Calculated properties

DFT (r2SCAN) predicts that TaWNi2B2 [P21/m] has a theoretical density of 13.26 g/cc, an energy relative to competing phases of 14 meV/atom, a cohesive energy of the solid of 6.79 eV per atom and a density of states at the Fermi energy of 0.50 per eV per atom.
DFT (PBEsol) predicts that HfNi6Sn [P-6m2] has a density of electronic states g(E) within roughly 0.2 eV on either side of the Fermi level of 0.457 states/eV per atom, a Hill shear modulus of 71.47 GPa, a polycrystalline Young's modulus (Hill) of 191.2 GPa, an elastic stiffness coefficient c11 of 297.0 GPa, an elastic stiffness coefficient c12 of 154.3 GPa and an elastic stiffness coefficient c13 of 130.1 GPa.
DFT (r2SCAN) predicts that cubic GdNiSb has a mean Gd on-site force constant of 147 N/m, a mean Ni on-site force constant of 76 N/m and a mean Sb on-site force constant of 136 N/m.
r2SCAN+rVV10 predicts that amorphous In–Zn–Al–O (29.8 at.% In, 7 at.% Zn, 4.6 at.% Al and 58.6 at.% O) (remark: a learned potential made the glass) has a mass per unit volume of 6.35 g/cc.
HSE06 + spin-orbit coupling gives holes in K2Si4O9 [P63/m] an absolute Seebeck coefficient S(T = 300 K) at doping level N = 1e+18 cm⁻³ of 692 μV/K, an absolute Seebeck coefficient S(T = 300 K) at doping level N = 1e+19 cm⁻³ of 494 μV/K, an absolute Seebeck coefficient S(T = 300 K) at doping level N = 1e+20 cm⁻³ of 297 μV/K and an absolute Seebeck coefficient S(T = 300 K) at doping level N = 1e+21 cm⁻³ of 116 μV/K.
DFT (r2SCAN) gives Al8C3N4 [R-3m] (for T = 600 K) a frequency at 50% cumulative lattice thermal conductivity of 174 cm⁻¹ and a frequency at 90% cumulative lattice thermal conductivity of 373 cm⁻¹.
DFT (r2SCAN) gives K3Si(NO3)F6 [P63/mmc] a phonon frequency ω of the mode with the highest Raman intensity of 171 cm⁻¹, an integrated intensity of the strongest Raman line as a percentage of the total of 51, a differential Raman cross section per unit volume of the strongest line of 45 ×10⁻⁹ per cm per sr, a total Raman efficiency S_tot of 87 ×10⁻⁹ per cm per sr and an average electronic contribution to the dielectric constant of 2.04.
r2SCAN+rVV10 gives Ba4MnCu4Al [P2/m] a cell volume per atom of 31.1 A^3/atom.
DFT (r2SCAN) predicts that LaRh6Ga12 [R-3m] has an average Bader volume of La of 24.8 Å³, an average Bader volume of Rh of 19.2 Å³ and an average Bader volume of Ga of 14.7 Å³.
r2SCAN+rVV10 gives In2V3Cl8 [R-3m] (remark: the magnetic order is undecided) a maximum atomic magnetic moment μ_max of 2.44 Bohr magnetons, a spontaneous magnetization of 0.00 T and an energy of the lowest non-ferromagnetic order relative to the ferromagnetic state of -40 meV per magnetic atom.
DFT (r2SCAN) gives TiCoZnAl [F-43m] a Drude plasma frequency of 0.84 eV, an RMS Fermi velocity of 2.06 ×10⁵ m/s and a ρλ of 160 ×10⁻¹⁶ Ω m².
DFT (r2SCAN) gives KAg3Cd(CN)6 [P312] a hole eff. mass (ab plane) of 1.5 m₀ and a m*_h,∥c of 3.0 m₀.
SevenNet-0 (machine-learned potential) gives GeSn2 [P3m1] ([0001] axis strained uniaxially by +4.5%) a softest optical mode frequency at q = 0 (negative if unstable) of 18.77 cm⁻¹.
r2SCAN+SOC predicts that Rb3WS4 [I-43m] has a heat of formation of -1.14 eV per atom.
DFT (r2SCAN) gives Hf2MnRu [P4/mmm] an absolute value of the spin moment μ_S at the Hf site (SOC included) of 0.30 Bohr magnetons, an absolute value of the spin moment μ_S at the Mn site (SOC included) of 2.98 Bohr magnetons and a net spin magnetic moment including spin–orbit interaction of 1.83 μB per formula unit.
hybrid DFT (HSE06) predicts that Ra3Sc2AmO9 [P-3m1] has a calculated E_gap of 1.64 eV.